Calculations on electron self-trapping in NbLiAs₂O₇ (space group P1, No. 1) with DFT (r2SCAN) yield a trapping energy of 0.66 eV, a level below conduction band of 1.54 eV, a distortion energy of 0.88 eV and a hopping barrier of 0.28 eV.
With r²SCAN+rVV10, we obtain for electron self-trapping in C₁₅H₁₃ClN₂O₂S (space group P1̄, No. 2) (remark: the carrier may be free) a trapping energy of 0.11 eV, a level below conduction band of 0.37 eV and a distortion energy of 0.26 eV.
With DFT (r2SCAN), we obtain for a self-trapped electron in LuY3O6 (space group C2) (remark: the carrier may be free) a trapping energy of 0.42 eV, a level below conduction band of 1.69 eV, a distortion energy of 1.27 eV and a hopping barrier of 0.42 eV.
Calculations on a self-trapped hole in TaON (space group C2/m) with DFT (r2SCAN) yield a trapping energy of 0.16 eV, a level above valence band of 0.88 eV and a distortion energy of 0.72 eV.
With DFT (r2SCAN), we obtain for a self-trapped hole (STH) in HfAs₈O₁₈ (space group C2/c, No. 15) a trapping energy of 0.70 eV, a level above valence band of 1.88 eV, a distortion energy of 1.18 eV and a hopping barrier of 0.37 eV.
Calculations on a self-trapped hole (STH) in BiBaSbO₆ (space group P3̄1c, No. 163) with DFT (r2SCAN) yield a trapping energy of 0.76 eV, a level above valence band of 2.16 eV and a distortion energy of 1.40 eV.
Calculations on electron self-trapping in AlCuTeS (space group Cc, No. 9) with DFT (r2SCAN) (remark: no self-trapped carrier was found) yield a trapping energy of 0.00 eV.
Calculations on electron self-trapping in HgCu₂GeSeS₃ (space group Cm, No. 8) with DFT (r2SCAN) (remark: no self-trapped carrier was found) yield a trapping energy of 0.00 eV.
With DFT (r2SCAN), we obtain for electron self-trapping in rhombohedral barium metatitanate a trapping energy of 0.27 eV, a level below conduction band of 0.91 eV and a distortion energy of 0.64 eV.
Calculations on electron self-trapping in TiPt₃Na₄O₈ (space group C2/m, No. 12) with DFT (r2SCAN) yield a trapping energy of 0.26 eV, a level below conduction band of 0.92 eV and a distortion energy of 0.66 eV.
With DFT (r2SCAN), we obtain for electron self-trapping in Sr₃P₆O₆N₈ (space group P3̄, No. 147) a trapping energy of 1.40 eV, a level below conduction band of 5.08 eV and a distortion energy of 3.68 eV.